Simulation summary

r2SCAN run on LaYScAlO6 (space group R3, no. 146) finished: unit cell volume (hexagonal axes, 30 atoms) = 372.4 Å³
r2SCAN0+SOC run on RbZnP (space group P-6m2) finished: unit cell volume = 78.33 Å³, number of formula units Z = 1
LDA run on Pb5HgSe4Te2 (space group P-6m2) finished: unit cell volume (Z = 1) = 412.4 Å³
r2SCAN run on La3RhIn3Sn2 (space group P-62m, no. 189) finished: unit cell volume (9 atoms) = 241.7 Å³, volume per atom = 26.85 Å³